DFT results

| Formula | Symmetry | Functional | Remark | Result |
|---|---|---|---|---|
| BaCaRuBO6 | F-43m | HSE | not the ground state | volume of the conventional unit cell (40 atoms) 417.8 Å³ |
| NbAs | I41md | r²SCAN | - | conventional cell volume 140.7 Å³; number of formula units Z 4; volume per atom 17.59 Å³ |